Computed values

compound  symmetry  theory  remark  result
orthorhombic AuTh₃  Cmcm, no. 63  r2SCAN+rVV10  -  magnetic moment 0.00 μB/formula unit
hexagonal triiron silicide  P6₃/mmc, no. 194  DFT (r2SCAN)  -  total magnetic moment 7.15 μB/formula unit
WOSe3  P2/c  r2SCAN+rVV10  -  magnetic moment per formula unit 0.00 μB
B19 TiPt  Pmma  hybrid DFT (HSE06)  in its own antiferromagnetic order  magnetic moment 0.00 μB/formula unit
tetragonal Co₄Zn  I4/m, no. 87  DFT (r2SCAN)  -  magnetic moment 7.39 μB per formula unit
orthorhombic Fe₃Mn₂PdPt₂  Pmm2, no. 25  hybrid DFT (HSE06)  not the ground state  net magnetic moment per f.u. 19.60 μB
rhombohedral B₈Hf₅Pb₂  R3̄m, no. 166  DFT (r2SCAN)  -  total spin moment 0.00 μB/formula unit
orthorhombic BaO₅Sb₂Zn  Pbcm, no. 57  DFT (r2SCAN)  -  total spin moment 0.00 μB per formula unit
Magnéli phase tetratitanium heptoxide  -  vdW-DF3-opt2  -  total magnetic moment 0.76 μB per formula unit
monoclinic Au₂Pd₃  P2₁/m, no. 11  DFT (r2SCAN)  the magnetic order is undecided  total spin moment 0.4 μB/formula unit
monoclinic FeO₈P₂Zn₂  P2₁/c, no. 14  r2SCAN+U  -  magnetic moment 0.00 μB/formula unit
Cs2SnBr2Cl4  I4/mmm  r2SCAN+rVV10  -  total moment μ_tot 0.00 μB per formula unit
cubic As₆Mg₄Pd₆Rh  Im3̄m, no. 229  DFT (r2SCAN)  -  total spin moment per formula unit 0.00 μB
KAu4Sn6  Fddd  DFT (r2SCAN)  -  net moment 0.00 μB/formula unit
rhombohedral Mn₃O₁₂Ra₄Yb  R3̄m, no. 166  r2SCAN+U  -  magnetic moment 1.0 μB per formula unit
rhombohedral AlCr₃Mn₂S₈  R3̄m, no. 166  DFT (r2SCAN)  -  magnetic moment 0.00 μB per formula unit